Simulation summary

orthorhombic NiSi (111) on a tetragonal CdZnTe2 (100) [zincblende (110)] substrate
functional: r²SCAN+rVV10
remark: this method failed a lab check: work of separation
ideal work of separation (W_sep): 1.35 J/m2

(21-30)-oriented Zn3BN3 surface [P63/mmc]
functional: r2SCAN meta-GGA
surface energy σ: 1.06 J/m2

Zr2Pt2Ga [C2/c]
functional: r2SCAN meta-GGA
total DOS at the Fermi energy calculated with SOC: 0.84 per eV per atom

K2MgCrF6 [I4/mmm]
functional: r²SCAN+U
Curie point temperature: 1.2 K
T_MFA: 1.7 K
TCW: 1.7 K
energy span of the magnon dispersion: 0.60 meV
Dsw: 1.0 meV Å²
micromagnetic exchange stiffness: 0.01 pJ/m

SrPdAl3 [I4mm]
functional: r2SCAN meta-GGA
4d-projected local density of states at the Fermi level per eV per strontium atom: 0.45
4d-projected local density of states at the Fermi level per eV per palladium atom: 0.18
3p-projected local density of states at the Fermi level per eV per aluminum atom: 0.37

tetragonal ZrGeO4 (112) on a rhombohedral RbDyO2 (0001) substrate
functional: r²SCAN+rVV10
ideal work of separation (W_sep): 0.364 J/m2
shortest interatomic distance across the interface: 2.91 Å
dipole potential step across the interface: 2.40 eV

molybdenum(III) oxide [P6322], temperature: 300
functional: HSE06 hybrid DFT
remark: without scattering by electrons or spins, k-mesh untested
HSE06 BTE lattice thermal conductivity κL in the best-conducting direction at 300 K: 20.90 W/mK
directionally averaged lattice thermal conductivity κL of the isotopically pure crystal at 300 K from the HSE06 phonon BTE: 11.48 W/mK
lattice thermal conductivity along the a axis at 300 K from the Boltzmann transport equation with HSE06: 5.99 W/mK
κL along b at 300 K (BTE, HSE06): 5.99 W/mK
lattice thermal conductivity along the c axis at 300 K (BTE, HSE06): 20.90 W/mK

MgHgSn2As4 [I-4], Mg vacancy defect (Vac_Mg), in the growth that favours it most
functional: r²SCAN+rVV10 with HSE06 band edges
remark: further charges may be stable
defect formation energy E^f for a mid-gap Fermi level: 1.74 eV

BaGa2Ge2O8 [P21/c], Al at the Ge position (Al_Ge), site 4e at 0.06 0.08 0.74
functional: r²SCAN with HSE06 band edges
remark: further charges may be stable
(-/0) defect level above the top of the valence band: 2.13 eV
(-/0) defect level below the bottom of the conduction band: 3.19 eV

alpha-uranium oxytetrafluoride
functional: r2SCAN meta-GGA
remark: signs depend on the cell's orientation
d33 (SHG): -3.35 pm/V
d31 (SHG): -1.33 pm/V
d22 (SHG): -0.03 pm/V

MgAgGaTe3 [Cm]
functional: vdW-DF
formation energy from the elements: -0.48 eV/atom

Bi2Ge2O7 [C2/m]
functional: HSE06 hybrid DFT
calculated smallest direct gap: 3.15 eV
theoretical density: 6.82 g cm⁻³
formation energy ΔEcp relative to the most competing phases: 47 meV per atom